DFT results

SevenNet-0 (machine-learned potential) predicts that MgAgZn2 (P4/mmm) has a volume of the unit cell of 66.72 Å³ and a number of formula units Z of 1. r²SCAN+rVV10 gives aluminium fluoride (P6/mmm) a volume of the unit cell (Z = 3) of 149.8 Å³. r²SCAN gives monazite-type calcium selenate a volume of the unit cell (Z = 4) of 314.4 Å³. r²SCAN+rVV10 gives Ba4PtSe3 (I4/mmm) a volume of the unit cell (Z = 2) of 561.0 Å³ and a volume per atom of 35.06 Å³. MACE-MPA-0 (machine-learned potential) predicts that TlIn2N3O6 (C2) (remark: doubtful: it relaxed to a cell whose proportions differ from the given one's by over 8%) has a volume of the unit cell of 425.5 Å³ and a number of formula units Z of 2. r²SCAN predicts that Cu3AgPb2Te6 (P1) has a volume of the unit cell of 371.2 Å³, a number of formula units Z of 1 and a volume per atom of 30.93 Å³. SevenNet-0 (machine-learned potential) predicts that PdV2AsTe (P21/m) has a volume of the unit cell of 185.8 Å³, a number of formula units Z of 2 and a volume per atom of 18.58 Å³. PBEsol predicts that HfZrSi2O8 (Pm) has a volume of the unit cell of 127.7 Å³, a number of atoms in the cell of 12 and a volume per atom of 10.64 Å³. PBEsol predicts that NaLiY2Se4 (C2/m) has a volume of the unit cell of 377.0 Å³ and a number of formula units Z of 2. r²SCAN gives Pd12Au3Al (P4/mmm) a volume of the unit cell of 244.5 Å³, a number of formula units Z of 1 and a volume per atom of 15.28 Å³. PET-OMAD-S (machine-learned potential) predicts that Cs3RbF4 (Pm-3m) has a volume of the unit cell of 203.0 Å³ and a number of formula units Z of 1. r²SCAN gives Cs3KAg4O4 (P1) a volume of the unit cell of 346.8 Å³ and a number of formula units Z of 1.